1. FeCo3Pt2 [P2/m]: EAM (force field) lowest optical phonon at the zone centre (negative if imaginary) 56.67 cm⁻¹
2. GeLaRh6Sb3 [P-6m2]: r2SCAN formation energy -0.68 eV/atom
3. AsCs2F5O [I4mm]: HSE06 computed band gap 5.42 eV
4. distrontium stannate [Cmce], oxygen self-interstitial, in the growth that favours it most: r²SCAN with HSE06 band edges (remark: further charges may be stable) formation energy with Fermi level at valence band top (charge +2) 0.71 eV, formation energy with Fermi level at valence band top (charge +1) 0.70 eV, formation energy with Fermi level at valence band top (charge 0) 1.72 eV, formation energy with Fermi level at valence band top (charge -1) 4.70 eV, formation energy with Fermi level at valence band top (charge -2) 7.54 eV
5. O4ScW [Cmmm]: HSE06 (remark: without LO-TO splitting) highest zone-center phonon frequency 867 cm-1
6. C18H28CoF6O6 [P-1]: r²SCAN+rVV10 mean spins with what they induce (Co) 3 μB
7. SnF4 [I4/mmm], electrons: r²SCAN with spin–orbit coupling highest power factor over relaxation time (300 K) 3.2 ×10¹⁰ W/(m K² s), highest power factor over relaxation time (600 K) 8.8 ×10¹⁰ W/(m K² s), highest power factor over relaxation time (900 K) 16 ×10¹⁰ W/(m K² s)
8. BiCa4Rh [C2/c]: r2SCAN elastic constant (C46) 2.5 GPa